Simulation summary

With hybrid DFT (HSE06), we obtain for the Si_{Al}-Si_{Al} associate in alpha-Al2O3 (remark: some electrons of Si_Al(-3) may be the host's own) an E_bind for Fermi level at the conduction band minimum (positive if bound) of 0.88 eV. With PBE0, we obtain for the N_{O}-Li_{i} associate in baddeleyite-type HfO2 an E_bind for (N_{O}–Li_{i})^{+3} from N_{O}^{+2} + Li_{i}^{+1} (positive if bound) of -0.48 eV, an E_bind for (N_{O}–Li_{i})^{+2} from N_{O}^{+1} + Li_{i}^{+1} (positive if bound) of -0.09 eV and an E_bind for (N_{O}–Li_{i})^{0} from N_{O}^{-1} + Li_{i}^{+1} (positive if bound) of 0.38 eV. With hybrid DFT (HSE06), we obtain for Ge on Zr's site next to Sr on Zr's site in monoclinic ZrO2 (space group P21/c) (remark: the host may rearrange around Ge_Zr–Sr_Zr(0); the host may rearrange around Sr_Zr(0)) an E_bind for (Ge_{Zr}–Sr_{Zr})^{0} from Ge_{Zr}^{0} + Sr_{Zr}^{0} (positive if bound) of 1.21 eV. With hybrid DFT (HSE06), we obtain for Sr on Hf's site next to Ta on Hf's site in HfZrO4 (space group Pc) (an ordered alloy) (remark: Sr_Hf–Ta_Hf(-6) can rearrange into a lower defect; some electrons of Sr_Hf–Ta_Hf(-6) may be the host's own; Sr_Hf–Ta_Hf(-6) may not be converged; some electrons of Ta_Hf(-4) may be the host's own) an E_bind for Fermi level at the conduction band minimum (positive if bound) of -0.72 eV. Calculations on the Li_{Al}-Li_{Al} associate in AlN with DFT (r2SCAN) (remark: Li_Al–Li_Al(-4) may not be converged; Li_Al–Li_Al can rearrange into a lower defect) yield an E_bind for (Li_{Al}–Li_{Al})^{-4} from Li_{Al}^{-2} + Li_{Al}^{-2} (positive if bound) of -2.32 eV. With PBE0, we obtain for Ti on Hf's site next to a vacancy of Hf in HfSiO4 (space group I41/amd) (remark: Ti_Hf–v_Hf(-5) may not be converged; v_Hf(-4) may not be converged) an E_bind for (Ti_{Hf}–v_{Hf})^{-5} from Ti_{Hf}^{-1} + v_{Hf}^{-4} (positive if bound) of -1.20 eV. Calculations on the v_{O}-v_{O} associate in α-quartz GeO2 (space group P3_121) with PBE0 (remark: v_O–v_O(+4) may not be converged) yield an E_bind for (v_{O}–v_{O})^{+4} from v_{O}^{+2} + v_{O}^{+2} (positive if bound) of 0.07 eV. With hybrid DFT (HSE06), we obtain for the Cl_{Se}-v_{Se} associate in ZnSe (remark: the host may rearrange around Cl_Se–v_Se(+1)) an E_bind for Fermi level in the middle of the gap (positive if bound) of -0.12 eV. With hybrid DFT (HSE06), we obtain for the C_{Si}-v_{Si} associate in 4H-SiC (space group P6_3mc) (remark: C_Si–v_Si can rearrange into a lower defect; v_Si(-4) may not be converged; v_Si can rearrange into a lower defect) an E_bind for Fermi level at the conduction band minimum (positive if bound) of 0.22 eV. Calculations on the Mg_{Ga}-N_{As} associate in GaAs with hybrid DFT (HSE06) yield an E_bind for (Mg_{Ga}–N_{As})^{-1} from Mg_{Ga}^{-1} + N_{As}^{0} (positive if bound) of 0.85 eV. Calculations on the F_{O}-Zr_{Si} associate in α-quartz SiO2 with hybrid DFT (HSE06) (remark: the host may rearrange around F_O(0)) yield an E_bind for neutral pair from neutral constituents (positive if bound) of 0.61 eV. With hybrid DFT (HSE06), we obtain for P on Si's site next to Si on N's site in beta-Si3N4 (space group P63/m) (remark: some electrons of P_Si–Si_N(-4) may be the host's own; P_Si–Si_N(-4) may not be converged; P_Si–Si_N can rearrange into a lower defect; the host may rearrange around P_Si–Si_N(-4); some electrons of P_Si(-3) may be the host's own) an E_bind for Fermi level at the conduction band minimum (positive if bound) of 2.69 eV. With hybrid DFT (HSE06), we obtain for the B_{Si}-N_{Si} associate in Si an E_bind for (B_{Si}–N_{Si})^{0} from B_{Si}^{-1} + N_{Si}^{+1} (positive if bound) of 0.55 eV and an E_bind for (B_{Si}–N_{Si})^{-1} from B_{Si}^{-1} + N_{Si}^{0} (positive if bound) of 0.05 eV. With hybrid DFT (HSE06), we obtain for the Li_{Ga}-Zr_{Ga} associate in β-Ga2O3 an E_bind for (Li_{Ga}–Zr_{Ga})^{+2} from Li_{Ga}^{+1} + Zr_{Ga}^{+1} (positive if bound) of -0.17 eV, an E_bind for (Li_{Ga}–Zr_{Ga})^{+1} from Li_{Ga}^{0} + Zr_{Ga}^{+1} (positive if bound) of 0.21 eV, an E_bind for (Li_{Ga}–Zr_{Ga})^{0} from Li_{Ga}^{-1} + Zr_{Ga}^{+1} (positive if bound) of 0.77 eV and an E_bind for (Li_{Ga}–Zr_{Ga})^{-1} from Li_{Ga}^{-2} + Zr_{Ga}^{+1} (positive if bound) of 1.19 eV. Calculations on the C_{N}-v_{B} associate in h-BN (space group P6_3/mmc) with hybrid DFT (HSE06) (remark: C_N–v_B can rearrange into a lower defect; v_B can rearrange into a lower defect) yield an E_bind for (C_{N}–v_{B})^{-1} from C_{N}^{0} + v_{B}^{-1} (positive if bound) of 1.47 eV and an E_bind for (C_{N}–v_{B})^{-2} from C_{N}^{-1} + v_{B}^{-1} (positive if bound) of 0.38 eV. Calculations on C on As's site next to a vacancy of B in cubic BAs (space group F-43m) with hybrid DFT (HSE06) yield an E_bind for Fermi level at the valence band maximum (positive if bound) of 1.00 eV, an E_bind for Fermi level in the middle of the gap (positive if bound) of 0.25 eV, an E_bind for Fermi level at the conduction band minimum (positive if bound) of -0.65 eV and an E_bind for neutral pair from neutral constituents (positive if bound) of 1.00 eV.